According to PET-OMat-S (machine-learned potential), Pd₄Co₂Si₃ (Amm2) has a unit-cell volume of 239.4 Å³ and a number of atoms in the cell of 18.